{"formula": "BaCuSn₂ intermetallic", "sg": "Cmcm", "case": "(001) slab, terminated by BaCuSn₂ over BaCuSn₂", "xc": "DFT (r2SCAN)", "surface energy σ [J m-2]": 0.71}
{"formula": "(100)-oriented ordered In₀.₂Ga₀.₈Sb surface", "sg": "Imm2", "case": "slab thickness = 8.8 Å", "xc": "hybrid DFT (HSE06)", "remark": "doubtful: it includes the strain energy of another functional's geometry", "surface energy σ [J m-2]": 0.49}
{"formula": "(10-11)-oriented BaPd₆TiSe₂S₆ surface", "sg": "R-3", "xc": "DFT (r2SCAN)", "surface energy σ [J m-2]": 0.46}
{"formula": "(001)-oriented Sr₁₁P₆O₂ surface", "sg": "C2", "xc": "DFT (r2SCAN)", "surface energy σ [J m-2]": 0.60}
{"formula": "(100)-oriented Bi₂B₈O₁₅ surface", "sg": "P-1", "case": "terminated by BiB₂O₇ over BO", "xc": "DFT (r2SCAN)", "surface energy σ [J m-2]": 0.57}
{"formula": "Co₈Ge (cobalt germanide)", "sg": "I4/mmm", "case": "(411) slab", "xc": "DFT (r2SCAN)", "surface energy σ [J m-2]": 2.15}
{"formula": "IrIn", "sg": "C2/m", "case": "(100) surface, 6.5 Å film", "xc": "PET-MAD-S 1.6 (machine-learned potential)", "remark": "doubtful: the cells may differ in a second way, such as a distortion that only some of them made, so their differences needn't come from the stated change", "surface energy σ [J m-2]": 0.90}
{"formula": "LuPt₅Si (lutetium platinum silicide)", "sg": "P4/mmm", "case": "(111) slab", "xc": "DFT (r2SCAN)", "surface energy σ [J m-2]": 1.99}
{"formula": "Mo₃Cr intermetallic", "sg": "P4/nmm", "case": "(103) slab", "xc": "DFT (r2SCAN)", "surface energy σ [J m-2]": 2.96}
{"formula": "SrGaSbO", "sg": "P63mc", "case": "(11-20) surface, ending in SrGaSbO over SrGaSbO", "xc": "DFT (r2SCAN)", "surface energy σ [J m-2]": 0.57}
{"formula": "Ca2OBr2", "sg": "P21/m", "case": "(100) surface", "xc": "DFT (r2SCAN)", "surface energy σ [J m-2]": 0.22}
{"formula": "Ca₃AlP₃ (calcium aluminum phosphide)", "sg": "Pnma", "case": "(101) slab", "xc": "DFT (r2SCAN)", "surface energy σ [J m-2]": 0.77}
{"formula": "Hf₂TaW₃ intermetallic", "sg": "P6₃/mmc", "case": "(10-11) slab", "xc": "DFT (r2SCAN)", "surface energy σ [J m-2]": 3.04}
{"formula": "Ga₄Zr₃O₁₂ (gallium zirconium oxide)", "sg": "P4/nbm", "case": "(111) slab", "xc": "DFT (r2SCAN)", "surface energy σ [J m-2]": 1.30}
{"formula": "(101)-oriented K₂Mn₇Fe₄O₂₀(OH)₂ surface", "sg": "C2/m", "xc": "r2SCAN+U", "remark": "may be polar", "surface energy σ [J m-2]": 1.03}
{"formula": "Pb₂AuI₇ (lead gold iodide)", "sg": "P-1", "case": "(100) slab, slab thickness = 4.3 Å", "xc": "DFT (r2SCAN)", "surface energy σ [J m-2]": 0.09}
{"formula": "Ba₂ZnF₆ (barium zinc fluoride)", "sg": "Cmce", "case": "(110) slab, terminated by F over Ba", "xc": "DFT (r2SCAN)", "surface energy σ [J m-2]": 0.59}
{"formula": "(001)-oriented tetragonal garnet CaGeO₃ surface", "xc": "DFT (r2SCAN)", "remark": "may be polar", "surface energy σ [J m-2]": 1.37}
{"formula": "CaAg₂Au intermetallic", "sg": "I4/mmm", "case": "(001) slab", "xc": "DFT (r2SCAN)", "surface energy σ [J m-2]": 0.75}
{"formula": "(110)-oriented CsCl-type HoRh surface", "case": "terminated by HoRh over HoRh", "xc": "DFT (r2SCAN)", "surface energy σ [J m-2]": 1.47}
{"formula": "Pt₂In₃Al₂ intermetallic", "sg": "Immm", "case": "(101) slab", "xc": "DFT (r2SCAN)", "surface energy σ [J m-2]": 0.86}
{"formula": "Rb₂Zn₃S₄ (rubidium zinc sulfide)", "sg": "Ibam", "case": "(010) slab, terminated by Zn over 2 S", "xc": "DFT (r2SCAN)", "surface energy σ [J m-2]": 0.42}
{"formula": "(210)-oriented TiGeF₆ surface", "sg": "Fm-3m", "xc": "DFT (r2SCAN)", "surface energy σ [J m-2]": 0.01}
{"formula": "(110)-oriented cubic double perovskite Sr₂CrTaO₆ surface", "case": "terminated by half a layer of O over Sr₂CrTaO₂", "xc": "r2SCAN+U", "surface energy σ [J m-2]": 1.63}